Within r2SCAN meta-GGA, Hf3AlB4 (space group Pmmm) is found to have a states at the Fermi level of 0.26 per eV per atom.
Sc10RuPd3 (space group P6_3/mmc) was studied in r2SCAN meta-GGA, where its states at the Fermi level equals 1.13 per eV per atom.
Ir2PdSn4 (space group R-3m) was studied in r2SCAN meta-GGA, where its states at the Fermi level equals 0.40 per eV per atom.
DyRu3B2 (space group P6/mmm) was studied in r2SCAN meta-GGA, where its states at the Fermi level equals 0.59 per eV per atom.
Within r2SCAN meta-GGA, Ca8AgN4 (space group I4/m) is found to have a states at the Fermi level of 0.24 per eV per atom.
Within r2SCAN meta-GGA, ordered CoAs0.5P0.5 (space group Pmn2_1) is found to have a states at the Fermi level of 0.32 per eV per atom.
Within r2SCAN meta-GGA, ScMgIn (space group P6_3/mmc) is found to have a states at the Fermi level of 0.20 per eV per atom.
Within r2SCAN meta-GGA, BaAg2P2 (space group I4/mmm) is found to have a states at the Fermi level of 0.14 per eV per atom.